First-principles data

crystal	symmetry	method	remark	result
V3O7	C2/c	r2SCAN+U	-	volume of the unit cell 1469 Å³; number of atoms in the cell 120; volume per atom 12.24 Å³
Sr3HfTiO7	I4mm	MACE-MPA-0 (machine-learned potential)	-	unit-cell volume 340.2 Å³; number of atoms in the cell 24
IrSi	P4/nmm	r2SCAN	-	unit-cell volume (Z = 2) 55.33 Å³
Si2C	I-4m2	MACE-MPA-0 (machine-learned potential)	doubtful: it relaxed to a cell whose proportions differ from the given one's by over 8%	conventional cell volume (12 atoms) 156.3 Å³
NbVNi12In2	I4/mmm	PET-OMat-S (machine-learned potential)	-	cell volume V 395.5 Å³; number of atoms in the cell 32
In4GaAs5	I-4	vdW-DF-C09	-	cell volume 553.4 Å³; number of atoms in the cell 20
RhNi3Pd2	P4/mmm	MACE-MPA-0 (machine-learned potential)	-	unit cell volume 78.49 Å³; number of atoms in the cell 6; volume per atom 13.08 Å³
Ge	C2/m	PET-OMat-S (machine-learned potential)	-	unit cell volume 308.9 Å³; number of atoms in the cell 12